compound	space group	system	theory	remark	result
Pd8In2Bi	Cmmm	Cd substituting for In, 1 in 6	rev-vdW-DF2	-	density of states within about 0.4 eV of the Fermi level 0.538 states/eV per atom
Ag₉In₅	P3m1	cadmium substitutional on indium (CdIn) (site 4 of 5), x_Cd = 6.67%	SOGGA	-	density of states within about 0.4 eV of the Fermi level 0.331 states/eV per atom
PdCuSn4	Fmmm	neutral Cu-on-Sn antisite, 24-atom cell	r2SCAN+D3(BJ)-ATM	-	density of states within about 0.4 eV of the Fermi level 0.392 states/eV per atom
GeSi₅C₅Sn	P3m1	ε_biax = -0.8% in the (0001) plane	TM	doubtful: the cell may not be fully relaxed	density of states within about 0.4 eV of the Fermi level 0.137 states/eV per atom; energy relative to the unstrained cell 3.107 meV/atom; mean in-plane stress, positive in tension -2.740 GPa
NbMoN2	P-6m2	-	PBEsol	-	density of states within about 0.4 eV of the Fermi level 0.423 states/eV per atom
UNi₂B₂C	I4/mmm	+1.5% axial strain in the [110] direction	PBEsol	-	density of states within about 0.4 eV of the Fermi level 1.012 states/eV per atom; largest spin moment on one atom 1.051 μB; energy relative to the unstrained cell 2.676 meV/atom; uniaxial stress, positive in tension 5.132 GPa
SrPdFeAs₂	F222	+0.8% axial strain in the [001] direction	r2SCAN	-	density of states within about 0.4 eV of the Fermi level 0.507 states/eV per atom; largest spin moment on one atom 2.908 μB; energy relative to the unstrained cell 0.097 meV/atom; uniaxial stress, positive in tension 0.261 GPa
Pb₂P₃O₁₀	Cm	-	r2SCAN	-	density of states within about 0.4 eV of the Fermi level 0.283 states/eV per atom